DFT results

crystal  space group  functional  valence split off energy [eV]  valence spin splitting [meV]  conduction spin splitting [meV]
zinc-blende ZnS  F-43m  r2SCAN+SOC  0.054  0.00  0.00
c-Zr3N4  I-43d  r2SCAN+SOC  0.080  0.00  0.00